DFT results

When TaNiCuSi2 [I-4m2] is calculated with r²SCAN, the E_f is -0.33 eV atom⁻¹.
We ran r2SCAN+rVV10 on melt-quenched amorphous Zn0.66Ga0.34O1.17 (remark: a learned potential made the glass) and found that its average BEC of Ga is 2.83 e, its average BEC of O is -2.00 e and its average BEC of Zn is 2.08 e.